Calculated properties

Formula	Symmetry	Method	Result
AlYSiTe	P3m1, no. 156	r²SCAN	unit cell volume (Z = 1) 104.6 Å³; volume per atom 26.15 Å³
Pd$_2$GeIrTe$_2$	Pnma, no. 62	r²SCAN	cell volume V (Z = 4) 474.5 Å³